{"compound": "AgSnF₆", "space_group": "P1̄, #2", "method": "DFT-r2SCAN", "elastic constant (C24) [GPa]": -9.8, "elastic constant (C25) [GPa]": 8.0, "elastic constant (C26) [GPa]": -1.8, "elastic constant (C34) [GPa]": 8.6, "elastic constant (C35) [GPa]": -5.7, "elastic constant (C36) [GPa]": -2.1}
{"compound": "PdTeO₄", "space_group": "Pbcn, #60", "method": "DFT-HSE06", "calculated band gap [eV]": 1.2}
{"compound": "Bi₂OSe₂", "space_group": "P4/nmm, #129", "system": "temperature: 600, bands: hse06, carriers: electrons, doping: 19", "method": "AMSET without the carriers' screening of phonons (r2SCAN's bands fitted to HSE06's, with spin-orbit coupling)", "mobility of electrons at 600 K by AMSET [cm²/(V s)]": 86, "mobility of electrons at 600 K by AMSET along the second-best axis [cm²/(V s)]": 129, "share of polar phonons in the pure crystal's scattering of electrons at 600 K [%]": 92, "rate at which polar phonons scatter electrons in the pure crystal at 600 K [per ps]": 126.5, "mobility with 10¹⁹ electrons per cm³ at 600 K by AMSET [cm²/(V s)]": 83, "conductivity with 10¹⁹ electrons per cm³ at 600 K by AMSET [S/cm]": 134}
{"compound": "stannite Cu₂CdGeSe₄", "space_group": "I4̄2m, #121", "system": "T = 300 K", "method": "DFT-r2SCAN", "lattice thermal conductivity (a) [W/(m K)]": 4.2, "lattice thermal conductivity (b) [W/(m K)]": 4.2, "lattice thermal conductivity (c) [W/(m K)]": 3.6}
{"compound": "Gd₄OsCl₄", "space_group": "C2/c, #15", "method": "r2SCAN+rVV10", "mean Bader charge (Gd) [e]": 1.51, "mean Bader charge (Os) [e]": -2.78, "mean Bader charge (Cl) [e]": -0.82}
{"compound": "ScTaIr6", "space_group": "P4/mmm", "method": "DFT-r2SCAN", "mean Bader basin volume (Sc) [Å³]": 8.7, "mean Bader basin volume (Ta) [Å³]": 11.0, "mean Bader basin volume (Ir) [Å³]": 16.6}
{"compound": "titanium digermanide contact to InAlAs₂ (001)", "method": "r2SCAN with HSE06 band edges", "remark": "this method failed a lab check: a barrier's change between two contacts on one III–V crystal; this method failed a lab check: a barrier's change between two nitrides or other such compounds on Si or Ge", "electron barrier [eV]": 0.40, "hole barrier [eV]": 0.96}
{"compound": "BaPdCu₂Ga₄", "space_group": "R3̄m, #166", "method": "DFT-r2SCAN", "electrons per atom (filled shells, Ga 4s)": 1.3, "band centre from the Fermi level (filled shells, Ga 4s) [eV]": -6.28, "electrons per atom (filled shells, Ga 4p)": 2.4, "band centre from the Fermi level (filled shells, Ga 4p) [eV]": -3.34}
{"compound": "CaN₂", "space_group": "C2/c, #15", "method": "DFT-r2SCAN", "elastic constant (C46) [GPa]": 22.5}
{"compound": "CaLaAgF₆", "space_group": "P3, #143", "method": "DFT-r2SCAN", "electron effective mass [electron masses]": 0.75}
{"compound": "Ta₂Ni₃Se₈", "space_group": "Pbam, #55", "method": "DFT-r2SCAN", "nearest neighbours (Ni–Se) [Å]": 2.32, "nearest neighbours (Ta–Se) [Å]": 2.53}
{"compound": "WSeS", "space_group": "P3̄m1, #164", "system": "Se-site F (F_Se)", "method": "r2SCAN+rVV10 with HSE06 band edges", "zero phonon line (electron capture at charge +1) [eV]": 0.85, "relaxation energy (electron capture at charge +1) [eV]": 0.38, "mean phonon energy (electron capture at charge +1) [meV]": 24, "lower bound on the Huang Rhys factor (electron capture at charge +1)": 15.6, "classical barrier to nonradiative capture (electron capture at charge +1) [eV]": 0.15, "emission peak if radiative (electron capture at charge +1) [eV]": 0.47}